- BeHg3S4 (beryllium mercury sulfide) [P-43m, #215]: GGA-PBEsol volume of the unit cell 177.1 Å³, number of formula units Z 1